According to AM05, InGaAsSb [Pmm2] has a conventional cell volume (4 atoms) of 116.3 Å³ and a volume per atom of 29.07 Å³. At the PET-OMat-S (machine-learned potential) level, monoclinic Ta3NbPd8 [C2/m] shows a conventional cell volume (24 atoms) of 382.1 Å³ and a volume per atom of 15.92 Å³. At the PBEsol level, Pt8Bi2Te [P4/mmm] shows a conventional cell volume (Z = 1) of 198.8 Å³. According to r2SCAN, CaRhGa6 [P4/mmm] has a conventional cell volume of 147.8 Å³ and a number of atoms in the cell of 8.